Computed values

| crystal | space group | theory | result |
|---|---|---|---|
| CrNb<sub>2</sub>O<sub>6</sub> | #15 | r2SCAN+U | vibrational free energy F<sub>vib</sub> at T = 50 K 69 meV/atom; vibrational free energy F<sub>vib</sub> at T = 100 K 68 meV/atom; vibrational free energy F<sub>vib</sub> at T = 200 K 59 meV/atom; vibrational free energy F<sub>vib</sub> at T = 298 K 44 meV/atom; vibrational free energy F<sub>vib</sub> at T = 600 K -40 meV/atom; vibrational free energy F<sub>vib</sub> at T = 1000 K -206 meV/atom |
| FeGaRuO6 | P-31c | r2SCAN+U | vibrational free energy F<sub>vib</sub> at T = 50 K 69 meV/atom; vibrational free energy F<sub>vib</sub> at T = 100 K 68 meV/atom; vibrational free energy F<sub>vib</sub> at T = 200 K 60 meV/atom; vibrational free energy F<sub>vib</sub> at T = 298 K 46 meV/atom; vibrational free energy F<sub>vib</sub> at T = 600 K -34 meV/atom; vibrational free energy F<sub>vib</sub> at T = 1000 K -195 meV/atom |
| Zn<sub>2</sub>Ge<sub>2</sub>As<sub>3</sub>P | #5 | DFT-r2SCAN | vibrational free energy F<sub>vib</sub> at T = 50 K 35 meV/atom; vibrational free energy F<sub>vib</sub> at T = 100 K 32 meV/atom; vibrational free energy F<sub>vib</sub> at T = 200 K 15 meV/atom; vibrational free energy F<sub>vib</sub> at T = 298 K -13 meV/atom; vibrational free energy F<sub>vib</sub> at T = 600 K -140 meV/atom; vibrational free energy F<sub>vib</sub> at T = 1000 K -367 meV/atom |
| CaMg<sub>6</sub>ZnO<sub>8</sub> | #123 | DFT-r2SCAN | vibrational free energy F<sub>vib</sub> at T = 50 K 66 meV/atom; vibrational free energy F<sub>vib</sub> at T = 100 K 65 meV/atom; vibrational free energy F<sub>vib</sub> at T = 200 K 59 meV/atom; vibrational free energy F<sub>vib</sub> at T = 298 K 46 meV/atom; vibrational free energy F<sub>vib</sub> at T = 600 K -32 meV/atom; vibrational free energy F<sub>vib</sub> at T = 1000 K -190 meV/atom |
| wollastonite-2M (monocalcium silicate) | - | DFT-r2SCAN | vibrational free energy F<sub>vib</sub> at T = 50 K 85 meV/atom; vibrational free energy F<sub>vib</sub> at T = 100 K 84 meV/atom; vibrational free energy F<sub>vib</sub> at T = 200 K 77 meV/atom; vibrational free energy F<sub>vib</sub> at T = 298 K 63 meV/atom; vibrational free energy F<sub>vib</sub> at T = 600 K -11 meV/atom; vibrational free energy F<sub>vib</sub> at T = 1000 K -162 meV/atom |
| Ba2AuTe2F2 | P-4m2 | r2SCAN+rVV10 | vibrational free energy F<sub>vib</sub> at T = 50 K 22 meV/atom; vibrational free energy F<sub>vib</sub> at T = 100 K 15 meV/atom; vibrational free energy F<sub>vib</sub> at T = 200 K -13 meV/atom; vibrational free energy F<sub>vib</sub> at T = 298 K -51 meV/atom; vibrational free energy F<sub>vib</sub> at T = 600 K -214 meV/atom; vibrational free energy F<sub>vib</sub> at T = 1000 K -489 meV/atom |
| NiScF<sub>6</sub> | #148 | r2SCAN+U | vibrational free energy F<sub>vib</sub> at T = 50 K 54 meV/atom; vibrational free energy F<sub>vib</sub> at T = 100 K 52 meV/atom; vibrational free energy F<sub>vib</sub> at T = 200 K 41 meV/atom; vibrational free energy F<sub>vib</sub> at T = 298 K 22 meV/atom; vibrational free energy F<sub>vib</sub> at T = 600 K -76 meV/atom; vibrational free energy F<sub>vib</sub> at T = 1000 K -263 meV/atom |
| FeC2O4·2H2O | C2/c | r2SCAN+U+rVV10 | vibrational free energy F<sub>vib</sub> at T = 50 K 169 meV/atom; vibrational free energy F<sub>vib</sub> at T = 100 K 167 meV/atom; vibrational free energy F<sub>vib</sub> at T = 200 K 161 meV/atom; vibrational free energy F<sub>vib</sub> at T = 298 K 149 meV/atom; vibrational free energy F<sub>vib</sub> at T = 600 K 89 meV/atom; vibrational free energy F<sub>vib</sub> at T = 1000 K -35 meV/atom |
| Zn<sub>3</sub>(AsO<sub>4</sub>)<sub>2</sub>·8H<sub>2</sub>O | #12 | r2SCAN+rVV10 | vibrational free energy F<sub>vib</sub> at T = 50 K 177 meV/atom; vibrational free energy F<sub>vib</sub> at T = 100 K 176 meV/atom; vibrational free energy F<sub>vib</sub> at T = 200 K 170 meV/atom; vibrational free energy F<sub>vib</sub> at T = 298 K 159 meV/atom; vibrational free energy F<sub>vib</sub> at T = 600 K 99 meV/atom; vibrational free energy F<sub>vib</sub> at T = 1000 K -22 meV/atom |
| 4H-barium manganese trioxide | - | r2SCAN+U | vibrational free energy F<sub>vib</sub> at T = 50 K 62 meV/atom; vibrational free energy F<sub>vib</sub> at T = 100 K 61 meV/atom; vibrational free energy F<sub>vib</sub> at T = 200 K 51 meV/atom; vibrational free energy F<sub>vib</sub> at T = 298 K 34 meV/atom; vibrational free energy F<sub>vib</sub> at T = 600 K -56 meV/atom; vibrational free energy F<sub>vib</sub> at T = 1000 K -231 meV/atom |
| GeSi<sub>2</sub>As<sub>3</sub> | #12 | r2SCAN+rVV10 | vibrational free energy F<sub>vib</sub> at T = 50 K 42 meV/atom; vibrational free energy F<sub>vib</sub> at T = 100 K 39 meV/atom; vibrational free energy F<sub>vib</sub> at T = 200 K 23 meV/atom; vibrational free energy F<sub>vib</sub> at T = 298 K -2 meV/atom; vibrational free energy F<sub>vib</sub> at T = 600 K -120 meV/atom; vibrational free energy F<sub>vib</sub> at T = 1000 K -335 meV/atom |
| ZrAuIn | #216 | DFT-r2SCAN | vibrational free energy F<sub>vib</sub> at T = 50 K 25 meV/atom; vibrational free energy F<sub>vib</sub> at T = 100 K 20 meV/atom; vibrational free energy F<sub>vib</sub> at T = 200 K -2 meV/atom; vibrational free energy F<sub>vib</sub> at T = 298 K -36 meV/atom; vibrational free energy F<sub>vib</sub> at T = 600 K -184 meV/atom; vibrational free energy F<sub>vib</sub> at T = 1000 K -439 meV/atom |
| 2H-gallium(III) antimonide | - | r2SCAN+rVV10 | vibrational free energy F<sub>vib</sub> at T = 50 K 26 meV/atom; vibrational free energy F<sub>vib</sub> at T = 100 K 21 meV/atom; vibrational free energy F<sub>vib</sub> at T = 298 K -37 meV/atom; vibrational free energy F<sub>vib</sub> at T = 600 K -186 meV/atom; vibrational free energy F<sub>vib</sub> at T = 1000 K -443 meV/atom |
| o'-P2O5 | Pnma | r2SCAN+rVV10 | vibrational free energy F<sub>vib</sub> at T = 50 K 107 meV/atom; vibrational free energy F<sub>vib</sub> at T = 100 K 106 meV/atom; vibrational free energy F<sub>vib</sub> at T = 200 K 100 meV/atom; vibrational free energy F<sub>vib</sub> at T = 298 K 89 meV/atom; vibrational free energy F<sub>vib</sub> at T = 600 K 25 meV/atom; vibrational free energy F<sub>vib</sub> at T = 1000 K -108 meV/atom |
| ZnGa<sub>2</sub>SeS<sub>3</sub> | #1 | DFT-r2SCAN | vibrational free energy F<sub>vib</sub> at T = 50 K 39 meV/atom; vibrational free energy F<sub>vib</sub> at T = 100 K 35 meV/atom; vibrational free energy F<sub>vib</sub> at T = 200 K 19 meV/atom; vibrational free energy F<sub>vib</sub> at T = 298 K -7 meV/atom; vibrational free energy F<sub>vib</sub> at T = 600 K -129 meV/atom; vibrational free energy F<sub>vib</sub> at T = 1000 K -349 meV/atom |
| tungsten(IV) telluride | #187 | r2SCAN+rVV10 | vibrational free energy F<sub>vib</sub> at T = 50 K 26 meV/atom; vibrational free energy F<sub>vib</sub> at T = 100 K 21 meV/atom; vibrational free energy F<sub>vib</sub> at T = 200 K -1 meV/atom; vibrational free energy F<sub>vib</sub> at T = 298 K -34 meV/atom; vibrational free energy F<sub>vib</sub> at T = 600 K -180 meV/atom; vibrational free energy F<sub>vib</sub> at T = 1000 K -433 meV/atom |
| Bi<sub>2</sub>NiInO<sub>6</sub> | #7 | r2SCAN+U | vibrational free energy F<sub>vib</sub> at T = 50 K 51 meV/atom; vibrational free energy F<sub>vib</sub> at T = 100 K 48 meV/atom; vibrational free energy F<sub>vib</sub> at T = 200 K 36 meV/atom; vibrational free energy F<sub>vib</sub> at T = 298 K 14 meV/atom; vibrational free energy F<sub>vib</sub> at T = 600 K -90 meV/atom; vibrational free energy F<sub>vib</sub> at T = 1000 K -286 meV/atom |
| Rb<sub>2</sub>AgBr<sub>3</sub> | #62 | r2SCAN+rVV10 | vibrational free energy F<sub>vib</sub> at T = 50 K 13 meV/atom; vibrational free energy F<sub>vib</sub> at T = 100 K 2 meV/atom; vibrational free energy F<sub>vib</sub> at T = 200 K -33 meV/atom; vibrational free energy F<sub>vib</sub> at T = 298 K -81 meV/atom; vibrational free energy F<sub>vib</sub> at T = 600 K -273 meV/atom; vibrational free energy F<sub>vib</sub> at T = 1000 K -587 meV/atom |
| HgAsP | #160 | r2SCAN+rVV10 | vibrational free energy F<sub>vib</sub> at T = 50 K 26 meV/atom; vibrational free energy F<sub>vib</sub> at T = 100 K 16 meV/atom; vibrational free energy F<sub>vib</sub> at T = 200 K -15 meV/atom; vibrational free energy F<sub>vib</sub> at T = 298 K -57 meV/atom; vibrational free energy F<sub>vib</sub> at T = 600 K -227 meV/atom; vibrational free energy F<sub>vib</sub> at T = 1000 K -513 meV/atom |
| hafnium(IV) silicate | #141 | DFT-r2SCAN | vibrational free energy F<sub>vib</sub> at T = 50 K 88 meV/atom; vibrational free energy F<sub>vib</sub> at T = 100 K 87 meV/atom; vibrational free energy F<sub>vib</sub> at T = 200 K 81 meV/atom; vibrational free energy F<sub>vib</sub> at T = 298 K 68 meV/atom; vibrational free energy F<sub>vib</sub> at T = 600 K -2 meV/atom; vibrational free energy F<sub>vib</sub> at T = 1000 K -147 meV/atom |
| YNiIn<sub>2</sub> | #63 | DFT-r2SCAN | vibrational free energy F<sub>vib</sub> at T = 50 K 24 meV/atom; vibrational free energy F<sub>vib</sub> at T = 100 K 19 meV/atom; vibrational free energy F<sub>vib</sub> at T = 200 K -5 meV/atom; vibrational free energy F<sub>vib</sub> at T = 298 K -39 meV/atom; vibrational free energy F<sub>vib</sub> at T = 600 K -190 meV/atom; vibrational free energy F<sub>vib</sub> at T = 1000 K -449 meV/atom |
| GaTiF<sub>6</sub> | #2 | r2SCAN+U | vibrational free energy F<sub>vib</sub> at T = 50 K 56 meV/atom; vibrational free energy F<sub>vib</sub> at T = 100 K 54 meV/atom; vibrational free energy F<sub>vib</sub> at T = 200 K 43 meV/atom; vibrational free energy F<sub>vib</sub> at T = 298 K 24 meV/atom; vibrational free energy F<sub>vib</sub> at T = 600 K -72 meV/atom; vibrational free energy F<sub>vib</sub> at T = 1000 K -256 meV/atom |
| caesium hexafluoronickelate(IV) | #225 | r2SCAN+U | vibrational free energy F<sub>vib</sub> at T = 50 K 48 meV/atom; vibrational free energy F<sub>vib</sub> at T = 100 K 43 meV/atom; vibrational free energy F<sub>vib</sub> at T = 200 K 25 meV/atom; vibrational free energy F<sub>vib</sub> at T = 298 K -2 meV/atom; vibrational free energy F<sub>vib</sub> at T = 600 K -125 meV/atom; vibrational free energy F<sub>vib</sub> at T = 1000 K -345 meV/atom |
| K<sub>2</sub>Co(H<sub>2</sub>P<sub>2</sub>O<sub>7</sub>)<sub>2</sub>·2H<sub>2</sub>O | #2 | r2SCAN+U | vibrational free energy F<sub>vib</sub> at T = 50 K 143 meV/atom; vibrational free energy F<sub>vib</sub> at T = 100 K 142 meV/atom; vibrational free energy F<sub>vib</sub> at T = 200 K 134 meV/atom; vibrational free energy F<sub>vib</sub> at T = 298 K 120 meV/atom; vibrational free energy F<sub>vib</sub> at T = 600 K 53 meV/atom; vibrational free energy F<sub>vib</sub> at T = 1000 K -82 meV/atom |
| Zr3Cu4Si4 | Immm | DFT-r2SCAN | vibrational free energy F<sub>vib</sub> at T = 50 K 41 meV/atom; vibrational free energy F<sub>vib</sub> at T = 100 K 38 meV/atom; vibrational free energy F<sub>vib</sub> at T = 200 K 24 meV/atom; vibrational free energy F<sub>vib</sub> at T = 298 K 0.0 meV/atom; vibrational free energy F<sub>vib</sub> at T = 600 K -115 meV/atom; vibrational free energy F<sub>vib</sub> at T = 1000 K -327 meV/atom |
| Zn<sub>2</sub>Sn<sub>2</sub>Sb<sub>3</sub>P | #5 | r2SCAN+rVV10 | vibrational free energy F<sub>vib</sub> at T = 50 K 27 meV/atom; vibrational free energy F<sub>vib</sub> at T = 100 K 21 meV/atom; vibrational free energy F<sub>vib</sub> at T = 298 K -37 meV/atom; vibrational free energy F<sub>vib</sub> at T = 600 K -186 meV/atom; vibrational free energy F<sub>vib</sub> at T = 1000 K -444 meV/atom |
| Ni<sub>3</sub>Pt | #139 | DFT-r2SCAN | vibrational free energy F<sub>vib</sub> at T = 50 K 33 meV/atom; vibrational free energy F<sub>vib</sub> at T = 100 K 30 meV/atom; vibrational free energy F<sub>vib</sub> at T = 200 K 13 meV/atom; vibrational free energy F<sub>vib</sub> at T = 298 K -14 meV/atom; vibrational free energy F<sub>vib</sub> at T = 600 K -140 meV/atom; vibrational free energy F<sub>vib</sub> at T = 1000 K -367 meV/atom |
| TlCoUS<sub>3</sub> | #63 | DFT-r2SCAN | vibrational free energy F<sub>vib</sub> at T = 50 K 28 meV/atom; vibrational free energy F<sub>vib</sub> at T = 100 K 22 meV/atom; vibrational free energy F<sub>vib</sub> at T = 200 K -2 meV/atom; vibrational free energy F<sub>vib</sub> at T = 298 K -37 meV/atom; vibrational free energy F<sub>vib</sub> at T = 600 K -187 meV/atom; vibrational free energy F<sub>vib</sub> at T = 1000 K -445 meV/atom |
| RuAl<sub>6</sub> | #63 | DFT-r2SCAN | vibrational free energy F<sub>vib</sub> at T = 50 K 45 meV/atom; vibrational free energy F<sub>vib</sub> at T = 100 K 43 meV/atom; vibrational free energy F<sub>vib</sub> at T = 200 K 31 meV/atom; vibrational free energy F<sub>vib</sub> at T = 298 K 9 meV/atom; vibrational free energy F<sub>vib</sub> at T = 600 K -98 meV/atom; vibrational free energy F<sub>vib</sub> at T = 1000 K -298 meV/atom |
| MgH2Se2O8 | P21/c | DFT-r2SCAN | vibrational free energy F<sub>vib</sub> at T = 50 K 112 meV/atom; vibrational free energy F<sub>vib</sub> at T = 100 K 110 meV/atom; vibrational free energy F<sub>vib</sub> at T = 200 K 101 meV/atom; vibrational free energy F<sub>vib</sub> at T = 298 K 86 meV/atom; vibrational free energy F<sub>vib</sub> at T = 600 K 10 meV/atom; vibrational free energy F<sub>vib</sub> at T = 1000 K -141 meV/atom |
| BaP<sub>3</sub> | #14 | r2SCAN+rVV10 | vibrational free energy F<sub>vib</sub> at T = 50 K 40 meV/atom; vibrational free energy F<sub>vib</sub> at T = 100 K 36 meV/atom; vibrational free energy F<sub>vib</sub> at T = 200 K 19 meV/atom; vibrational free energy F<sub>vib</sub> at T = 298 K -9 meV/atom; vibrational free energy F<sub>vib</sub> at T = 600 K -134 meV/atom; vibrational free energy F<sub>vib</sub> at T = 1000 K -359 meV/atom |
| rock-salt zinc monoxide | #225 | DFT-r2SCAN | vibrational free energy F<sub>vib</sub> at T = 50 K 50 meV/atom; vibrational free energy F<sub>vib</sub> at T = 100 K 48 meV/atom; vibrational free energy F<sub>vib</sub> at T = 200 K 37 meV/atom; vibrational free energy F<sub>vib</sub> at T = 298 K 17 meV/atom; vibrational free energy F<sub>vib</sub> at T = 600 K -83 meV/atom; vibrational free energy F<sub>vib</sub> at T = 1000 K -275 meV/atom |